compound  space group  method  total magnetic moment [μB/formula unit]
K2MgBr2Cl2  I4/mmm  r2SCAN+rVV10  0.00